{"compound": "Ra2AmB6O12", "space_group": "R-3, #148", "method": "HSE06 hybrid DFT", "calculated smallest direct band-gap energy Eg,dir [eV]": 1.24}
{"compound": "Sb2TeSe2", "space_group": "R3m", "method": "HSE06 hybrid DFT", "calculated smallest direct band-gap energy Eg,dir [eV]": 0.65}
{"compound": "Bi4As2Se3", "space_group": "P-3m1, #164", "method": "HSE06 hybrid DFT", "calculated smallest direct band-gap energy Eg,dir [eV]": 0.44}
{"compound": "Ca2GaTaO6", "space_group": "P21/c, #14", "method": "HSE06 hybrid DFT", "calculated smallest direct band-gap energy Eg,dir [eV]": 6.19, "calculated band-gap energy (incl. SOC) [eV]": 6.02, "calculated Eg^dir (with SOC) [eV]": 6.11}